We ran HSE06 on the Mo 3d5/2 core level of wolframite-type NiMoO4 (P2/c) and found that its binding energy from the valence band top is 228.83 eV.
We ran HSE06 on the XPS In 3d5/2 signal of monoclinic ordered In₀.₁₂₅Ga₀.₈₇₅N (Cm) and found that its binding energy from the valence band top is 439.93 eV.
When the XPS Zn 2p3/2 signal of tetragonal V₂ZnO₄ (I4₁/a) is calculated with HSE06, the binding energy from the valence band top is 1017.68 eV.
When the XPS O 1s signal of monoclinic TaAlO₄ (C2/m) is calculated with HSE06, the binding energy from the valence band top is 526.79 eV.
When the N 1s core level of Y2(CN2)3 (C2/m) (reference: TiN, in space group 225) is calculated with r2SCAN, the binding energy from the valence band top is 396.60 eV, the binding energy shift is -0.57 eV, the initial state part of the shift is -2.32 eV and the screening part of the shift is 1.75 eV.
We ran HSE06 on the Ba 3d5/2 core level of Ba2ZrTiO6 (Fm-3m) and found that its binding energy from the valence band top is 772.82 eV.
When the XPS Ge 3d5/2 signal of orthorhombic MgGeN₂ (Pna2₁) is calculated with HSE06, the binding energy from the valence band top is 28.29 eV.
When the XPS O 1s signal of K2NiF4-type Ca₂GeO₄ is calculated with HSE06, the binding energy from the valence band top is 526.91 eV.
We ran r2SCAN on the As 3d core level of InGa7As8 (F-43m) (reference: arsenic, in space group 166) and found that its binding energy from the valence band top is 40.45 eV, its binding energy shift is -1.25 eV, its initial state part of the shift is -1.52 eV and its screening part of the shift is 0.27 eV.
We ran HSE06 on the XPS Ga 2p3/2 signal of orthorhombic Ga₂GeO₅ (Pnnm) and found that its binding energy from the valence band top is 1111.93 eV.
We ran r2SCAN on the XPS Bi 4f signal of tetragonal Bi₂O₂Se (I4/mmm) (reference: bismuth, in space group 166) and found that its binding energy from the valence band top is 157.84 eV, its binding energy shift is 0.84 eV, its initial state part of the shift is 0.11 eV and its screening part of the shift is 0.73 eV.
When the XPS Si 2p signal of low cristobalite (SiO₂) (reference: silicon, in space group 227) is calculated with r2SCAN, the binding energy from the valence band top is 100.15 eV, the binding energy shift is 1.36 eV, the initial state part of the shift is -1.51 eV and the screening part of the shift is 2.86 eV.